First-principles data

- GaAl3N4 [P-43m], O on N's site, in the growth that favours it most: r2SCAN with HSE06 band edges (remark: further charges may be stable) ΔE_f(q = +1) with the Fermi energy at the VBM -2.14 eV, ΔE_f(q = -1) with the Fermi energy at the VBM 7.13 eV
- tetragonal Al3AgAs2Se2 [#115], C-for-As substitution (C_{As}), at the chemical potential limit most favorable to the defect: r2SCAN with HSE06 band edges ΔE_f(q = 0) with the Fermi energy at the VBM 2.42 eV, ΔE_f(q = -1) with the Fermi energy at the VBM 2.56 eV
- monoclinic Ti2Ir2BiAs (titanium iridium bismuth arsenide) [#6], Te-for-As substitution (Te_{As}), Wyckoff position 1b at (0.62, 0.5, 0.39), most favourable chemical potential limit for the defect: r2SCAN with HSE06 band edges (remark: further charges may be stable) ΔE_f(q = +1) with the Fermi energy at the VBM -0.50 eV, ΔE_f(q = 0) with the Fermi energy at the VBM 0.67 eV
- orthorhombic LaSi2P6 [#36], Se-for-P substitution (Se_{P}), Wyckoff position 8b at (0.21, 0.12, 0.04), most favourable chemical potential limit for the defect: r2SCAN with HSE06 band edges ΔE_f(q = +1) with the Fermi energy at the VBM 0.14 eV, ΔE_f(q = -1) with the Fermi energy at the VBM 2.49 eV
- CuPt-ordered InAs0.5P0.5, C-for-P substitution (C_{P}), at the chemical potential limit most favorable to the defect: r2SCAN+rVV10 with HSE06 band edges ΔE_f(q = 0) with the Fermi energy at the VBM 2.80 eV, ΔE_f(q = -1) with the Fermi energy at the VBM 2.83 eV
- RbIn5S8 [C2/m], interstitial S, in the growth that favours it most: r2SCAN with HSE06 band edges (remark: further charges may be stable) ΔE_f(q = +4) with the Fermi energy at the VBM -2.19 eV, ΔE_f(q = +3) with the Fermi energy at the VBM -1.83 eV, ΔE_f(q = +2) with the Fermi energy at the VBM -1.50 eV, ΔE_f(q = +1) with the Fermi energy at the VBM -0.20 eV, ΔE_f(q = 0) with the Fermi energy at the VBM 0.80 eV, ΔE_f(q = -2) with the Fermi energy at the VBM 6.41 eV
- rhombohedral ordered In1.5Al0.5O3 [#148], Co-for-In substitution (Co_{In}), at the chemical potential limit most favorable to the defect: r2SCAN with HSE06 band edges (remark: further charges may be stable) ΔE_f(q = +2) with the Fermi energy at the VBM -0.75 eV, ΔE_f(q = +1) with the Fermi energy at the VBM -0.12 eV, ΔE_f(q = 0) with the Fermi energy at the VBM 1.09 eV, ΔE_f(q = -1) with the Fermi energy at the VBM 3.51 eV
- tetragonal ordered Mg0.25Cd0.25Zn0.5Te [#121], F-for-Te substitution (F_{Te}), at the chemical potential limit most favorable to the defect: r2SCAN+rVV10 with HSE06 band edges ΔE_f(q = +1) with the Fermi energy at the VBM 1.09 eV, ΔE_f(q = -1) with the Fermi energy at the VBM 3.94 eV, ΔE_f(q = -2) with the Fermi energy at the VBM 6.59 eV, ΔE_f(q = -3) with the Fermi energy at the VBM 8.94 eV
- alpha-Bi2Se3, F-for-Se substitution (F_{Se}), 6c site (0, 0, 0.21), most favorable growth conditions for this defect: r2SCAN+rVV10 with HSE06 band edges (remark: further charges may be stable) ΔE_f(q = +1) with the Fermi energy at the VBM 0.10 eV, ΔE_f(q = 0) with the Fermi energy at the VBM 0.92 eV, ΔE_f(q = -1) with the Fermi energy at the VBM 2.41 eV
- rock-salt PbSe [Fm-3m], Pb on Se's site, in the growth that favours it most: r2SCAN+rVV10 with HSE06 band edges ΔE_f(q = +4) with the Fermi energy at the VBM 0.78 eV, ΔE_f(q = +3) with the Fermi energy at the VBM 1.20 eV, ΔE_f(q = +1) with the Fermi energy at the VBM 1.40 eV, ΔE_f(q = 0) with the Fermi energy at the VBM 1.73 eV, ΔE_f(q = -1) with the Fermi energy at the VBM 2.22 eV, ΔE_f(q = -2) with the Fermi energy at the VBM 2.71 eV
- rhombohedral ordered Ga0.5Al0.5P [#160], Al monovacancy (V_{Al}), at the chemical potential limit most favorable to the defect: r2SCAN with HSE06 band edges ΔE_f(q = +3) with the Fermi energy at the VBM 1.26 eV, ΔE_f(q = +2) with the Fermi energy at the VBM 2.15 eV, ΔE_f(q = +1) with the Fermi energy at the VBM 2.60 eV, ΔE_f(q = 0) with the Fermi energy at the VBM 3.98 eV, ΔE_f(q = -2) with the Fermi energy at the VBM 5.85 eV, ΔE_f(q = -3) with the Fermi energy at the VBM 7.43 eV
- orthorhombic BaV2O6 (barium vanadium oxide) [#21], O monovacancy (v_{O}), Wyckoff position 8l (0.17, 0.0, 0.7), growth limit with the lowest defect formation energy: r2SCAN with HSE06 band edges (remark: further charges may be stable) ΔE_f(q = +2) with the Fermi energy at the VBM -4.72 eV, ΔE_f(q = +1) with the Fermi energy at the VBM -1.79 eV
- monoclinic Cs2Ac2ZrSe6 (cesium actinium zirconium selenide) [#12], Cr-for-Zr substitution (Cr_{Zr}), at the chemical potential limit most favorable to the defect: r2SCAN+rVV10 with HSE06 band edges ΔE_f(q = +3) with the Fermi energy at the VBM 1.38 eV, ΔE_f(q = +2) with the Fermi energy at the VBM 1.21 eV, ΔE_f(q = +1) with the Fermi energy at the VBM 1.27 eV, ΔE_f(q = 0) with the Fermi energy at the VBM 2.00 eV, ΔE_f(q = -1) with the Fermi energy at the VBM 2.46 eV, ΔE_f(q = -2) with the Fermi energy at the VBM 4.99 eV
- monoclinic KSb (potassium antimonide) [#14], N-for-Sb substitution (N_{Sb}), site 4e, (x, y, z) = (0.32, 0.6, 0.29), μ limit with the lowest defect E_form: r2SCAN+rVV10 with HSE06 band edges ΔE_f(q = +2) with the Fermi energy at the VBM 2.83 eV, ΔE_f(q = +1) with the Fermi energy at the VBM 2.54 eV, ΔE_f(q = 0) with the Fermi energy at the VBM 2.75 eV, ΔE_f(q = -1) with the Fermi energy at the VBM 3.90 eV, ΔE_f(q = -2) with the Fermi energy at the VBM 5.46 eV
- monoclinic Cu2SiSe3 [#9], Ni-for-Cu substitution (Ni_{Cu}), lattice site 4a (0.01 0.25 0.5), growth environment most favourable for its incorporation: r2SCAN with HSE06 band edges ΔE_f(q = +1) with the Fermi energy at the VBM 0.48 eV, ΔE_f(q = 0) with the Fermi energy at the VBM 1.03 eV, ΔE_f(q = -1) with the Fermi energy at the VBM 2.31 eV
- tetragonal FeGa3 intermetallic [#136], Fe monovacancy (V_{Fe}), at the chemical potential limit most favorable to the defect: r2SCAN with HSE06 band edges (remark: further charges may be stable) ΔE_f(q = +2) with the Fermi energy at the VBM 1.30 eV, ΔE_f(q = +1) with the Fermi energy at the VBM 0.98 eV, ΔE_f(q = -1) with the Fermi energy at the VBM 2.07 eV, ΔE_f(q = -2) with the Fermi energy at the VBM 2.88 eV
- tetragonal ThOSe [#129], O monovacancy (V_{O}), at the chemical potential limit most favorable to the defect: r2SCAN with HSE06 band edges (remark: further charges may be stable) ΔE_f(q = +2) with the Fermi energy at the VBM -2.13 eV, ΔE_f(q = +1) with the Fermi energy at the VBM -1.34 eV, ΔE_f(q = 0) with the Fermi energy at the VBM 0.14 eV
- Cd2TeSe [I-42d], interstitial H, in the growth that favours it most: r2SCAN+rVV10 with HSE06 band edges ΔE_f(q = +1) with the Fermi energy at the VBM 0.84 eV, ΔE_f(q = -1) with the Fermi energy at the VBM 3.33 eV
- Cd4Te3S [Pmn21], Cd vacancy, site 4b at 0.23 0.68 0.0, in the growth that favours it most: r2SCAN+rVV10 with HSE06 band edges (remark: further charges may be stable) ΔE_f(q = +2) with the Fermi energy at the VBM 1.37 eV, ΔE_f(q = 0) with the Fermi energy at the VBM 1.99 eV, ΔE_f(q = -1) with the Fermi energy at the VBM 2.25 eV, ΔE_f(q = -2) with the Fermi energy at the VBM 3.06 eV
- epsilon-Bi2O3, Zr-for-Bi substitution (Zr_{Bi}), at the chemical potential limit most favorable to the defect: r2SCAN with HSE06 band edges ΔE_f(q = +1) with the Fermi energy at the VBM -0.37 eV, ΔE_f(q = 0) with the Fermi energy at the VBM 2.89 eV, ΔE_f(q = -1) with the Fermi energy at the VBM 6.68 eV
- rutile TiO2 [#136], Cl-for-O substitution (Cl_{O}), at the chemical potential limit most favorable to the defect: r2SCAN with HSE06 band edges (remark: further charges may be stable) ΔE_f(q = 0) with the Fermi energy at the VBM 2.33 eV
- GaAlF6 [R-3], interstitial Ga, in the growth that favours it most: r2SCAN with HSE06 band edges (remark: further charges may be stable) ΔE_f(q = +2) with the Fermi energy at the VBM -7.18 eV, ΔE_f(q = +1) with the Fermi energy at the VBM -2.77 eV
- orthorhombic ordered Sr0.75Ca0.25O [#65], Ca on the Sr site (Ca_{Sr}), defect at 4f (0.25, 0.25, 0.5), synthesis conditions under which it forms most readily: r2SCAN with HSE06 band edges ΔE_f(q = 0) with the Fermi energy at the VBM 0.08 eV
- monoclinic InSiS3 [#12], O-for-S substitution (O_{S}), 4i site, fractional coordinates 0.31, 0, 0.11, growth regime where this defect forms most readily: r2SCAN+rVV10 with HSE06 band edges (remark: further charges may be stable) ΔE_f(q = +2) with the Fermi energy at the VBM 0.02 eV, ΔE_f(q = 0) with the Fermi energy at the VBM 1.06 eV